Calculated properties

optB86b-vdW gives YTiO3 [P63/mmc] a volume of the conventional unit cell (10 atoms) of 126.5 Å³ and a volume per atom of 12.65 Å³.